At the r²SCAN level, tetragonal O6 Sn1 Ti1 Zr1 in #102 shows a strongest Raman line of 425 cm-1, a strongest Raman line percent of area of 29, a strongest Raman line efficiency of 260 ×10⁻⁹ per cm per sr, a total Raman efficiency of 880 ×10⁻⁹ per cm per sr and a mean electronic permittivity of 5.07.